Calculated properties

r2SCAN gives Ir2Zn (P-3m1) a first-neighbor distance r(Ir–Zn) of 2.67 angstrom.
r2SCAN predicts that Al2LaY (Imm2) has a shortest Al–Al distance of 2.65 angstrom, a first-neighbor distance r(Y–Al) of 3.19 angstrom and a first-neighbor distance r(La–Al) of 3.22 angstrom.
r2SCAN predicts that Cs2O7Sb2Sc2 (P-3m1) has a first-neighbor distance r(Sc–O) of 1.90 angstrom, a first-neighbor distance r(Sb–O) of 1.95 angstrom and a first-neighbor distance r(Cs–O) of 3.27 angstrom.
r²SCAN+rVV10 gives BaS3Se (Pnma) a first-neighbor distance r(Se–S) of 2.21 angstrom and a first-neighbor distance r(Ba–S) of 3.28 angstrom.
r2SCAN gives AuPdPtZr (I-4m2) a first-neighbor distance r(Pd–Au) of 2.87 angstrom, a first-neighbor distance r(Zr–Pd) of 2.87 angstrom and a first-neighbor distance r(Zr–Pt) of 2.87 angstrom.
r2SCAN predicts that AgAs4La2Pt3 (P-4m2) has a first-neighbor distance r(Pt–As) of 2.49 angstrom, a first-neighbor distance r(Ag–As) of 2.63 angstrom and a first-neighbor distance r(La–As) of 3.32 angstrom.
r²SCAN+rVV10 predicts that Br8K3Ta (P63mc) has a first-neighbor distance r(Ta–Br) of 2.48 angstrom and a first-neighbor distance r(K–Br) of 3.10 angstrom.
r²SCAN+U+rVV10 gives Br6Ge2Mn (C2/m) a first-neighbor distance r(Mn–Br) of 2.68 angstrom and a first-neighbor distance r(Ge–Br) of 2.76 angstrom.
r2SCAN gives Mg3NiCu2 (Cmmm) a first-neighbor distance r(Mg–Ni) of 2.62 angstrom and a first-neighbor distance r(Mg–Cu) of 2.67 angstrom.
r²SCAN+U predicts that rhombohedral CoF6Zr has a first-neighbor distance r(Zr–F) of 2.02 angstrom and a first-neighbor distance r(Co–F) of 2.03 angstrom.
r²SCAN+rVV10 gives Sr2AcPaP4 (P2/m) a first-neighbor distance r(Pa–P) of 2.76 angstrom, a first-neighbor distance r(Ac–P) of 3.04 angstrom and a first-neighbor distance r(Sr–P) of 3.04 angstrom.
r2SCAN predicts that AgMg2Zr (P4/mmm) has a first-neighbor distance r(Mg–Ag) of 2.88 angstrom and a shortest Zr–Zr distance of 3.10 angstrom.
r²SCAN+rVV10 predicts that C22H28CuN2O10 (P-1) has a first-neighbor distance r(H–C) of 1.08 angstrom, a first-neighbor distance r(C–O) of 1.22 angstrom, a first-neighbor distance r(N–C) of 1.34 angstrom, a shortest C–C distance of 1.35 angstrom and a first-neighbor distance r(Cu–O) of 1.92 angstrom.
r2SCAN gives RhPdPtCu (P4mm) a first-neighbor distance r(Pd–Cu) of 2.63 angstrom, a first-neighbor distance r(Pt–Cu) of 2.64 angstrom and a first-neighbor distance r(Rh–Pt) of 2.74 angstrom.
r2SCAN predicts that Ir5Ni (Amm2) has a shortest Ir–Ir distance of 2.63 angstrom and a first-neighbor distance r(Ni–Ir) of 2.64 angstrom.
r²SCAN+rVV10 gives C16H16N2OS (P-1) a first-neighbor distance r(H–N) of 1.02 angstrom, a first-neighbor distance r(C–H) of 1.08 angstrom, a first-neighbor distance r(C–O) of 1.23 angstrom, a first-neighbor distance r(C–N) of 1.33 angstrom, a shortest C–C distance of 1.39 angstrom and a first-neighbor distance r(C–S) of 1.68 angstrom.
r²SCAN+rVV10 predicts that Br8CsLaSn2 (P-1) has a first-neighbor distance r(Sn–Br) of 2.67 angstrom, a first-neighbor distance r(La–Br) of 2.91 angstrom and a first-neighbor distance r(Cs–Br) of 3.48 angstrom.
r2SCAN gives Co5P2Zr (Immm) a first-neighbor distance r(Co–P) of 2.13 angstrom and a first-neighbor distance r(Zr–P) of 2.77 angstrom.
r2SCAN predicts that CsF6Pb2Rb (Amm2) has a first-neighbor distance r(Pb–F) of 2.25 angstrom, a first-neighbor distance r(Rb–F) of 2.82 angstrom and a first-neighbor distance r(Cs–F) of 2.94 angstrom.
r²SCAN+rVV10 gives In2Sn3Br8 (C2/m) a first-neighbor distance r(Sn–Br) of 2.80 angstrom and a first-neighbor distance r(In–Br) of 3.08 angstrom.
r2SCAN predicts that O6Sb2W (Aea2) has a first-neighbor distance r(W–O) of 1.79 angstrom and a first-neighbor distance r(Sb–O) of 1.98 angstrom.
r2SCAN gives Co5Ti6W (Immm) a first-neighbor distance r(Ti–Co) of 2.58 angstrom and a first-neighbor distance r(Ti–W) of 2.63 angstrom.
r²SCAN+rVV10 predicts that C26H34N4O6S2 (P-1) has a first-neighbor distance r(H–N) of 1.01 angstrom, a first-neighbor distance r(H–O) of 1.04 angstrom, a first-neighbor distance r(C–H) of 1.08 angstrom, a first-neighbor distance r(C–O) of 1.23 angstrom, a first-neighbor distance r(C–N) of 1.31 angstrom and a shortest C–C distance of 1.38 angstrom.
r²SCAN+U predicts that B2FeLi3O6 (P-1) has a first-neighbor distance r(B–O) of 1.34 angstrom, a first-neighbor distance r(Fe–O) of 1.86 angstrom and a first-neighbor distance r(Li–O) of 1.90 angstrom.